DFT results

Crystal, Symmetry, Method, Remark, net spin moment [Bohr magnetons per atom]
Ac2 Mg1 S4, "I-42d, #122", DFT-r2SCAN, -, 0.0
Ga1 Sc1 Zn1, "Pnma, #62", DFT-r2SCAN, the magnetic order is undecided, 0.1
Ba2Ge, Fm-3m, r2SCAN+rVV10, -, 0.0
Cl5 In1 Pb2, "I4/mcm, #140", r2SCAN+rVV10, -, 0.0
Au4 In4 Na1, "I422, #97", DFT-r2SCAN, -, 0.0
Nb3Be2B2, Immm, DFT-r2SCAN, -, 0.0
Au1 Ge1 Th1, "P-6m2, #187", DFT-r2SCAN, -, 0.0
C1 I3 O2 Sb1, "R32, #155", r2SCAN+D4, -, 0.0
CaPtGe, Pnma, DFT-PBE, -, 0.0
KZrSe2, P63/mmc, r2SCAN+rVV10, the magnetic order is undecided, 0.1
TlCaCl3, Pnma, r2SCAN+rVV10, -, 0.0
Ni1 O6 Pb1 Sr1 W1, "F-43m, #216", SCAN, -, 0.2
V2BS, P63/mmc, DFT-PBE, -, 0.0
Au1 Sc1 Si1, "P-6m2, #187", DFT-PBE, -, 0.0
FeB-type YCu, -, DFT-r2SCAN, -, 0.0
CsAgFeTe2, I-4m2, r2SCAN+rVV10, -, 0.0
Ge3 Hf3 Mo2 Re1, "Amm2, #38", DFT-PBEsol, -, 0.0
As4 S4 Se1, "C2/c, #15", r2SCAN+rVV10, -, 0.0
lithium metagermanate (Li2GeO3), "Cmc21, #36", DFT-r2SCAN, -, 0.0
Dy2 Mg1 Si2, "P4/mbm, #127", DFT-r2SCAN, 4f moments left out, 0.0
Cr2 N7 Nb2 Si2, "P-3m1, #164", DFT-r2SCAN, -, 0.0
Co1 O4 Pd1 Ra2, "I4/mmm, #139", r2SCAN+U, -, 0.0
VFe2Cd, Fm-3m, DFT-r2SCAN, doubtful, 0.9
C9 K1, "C2/m, #12", r2SCAN+rVV10, -, 0.0
C2 Sc1 W1, "P63/m, #176", DFT-r2SCAN, -, 0.0
rubidium metazirconate (Rb2ZrO3), "C2/m, #12", r2SCAN+rVV10, -, 0.0
S2 Se1 Ti2, "P-1, #2", DFT-r2SCAN, -, 0.0
La2LuTh, P-3m1, DFT-PBEsol, -, 0.0
Ga2 Mg5 Tl1, "I4/mcm, #140", DFT-r2SCAN, -, 0.0
Cd1 Ge1 O4 Rb2, "I-4, #82", DFT-r2SCAN, -, 0.0
Ba1 Hf1 O8 V2, "I-4, #82", DFT-r2SCAN, -, 0.0
Li2Mn5F12, C2/m, DFT-PBE, -, 0.8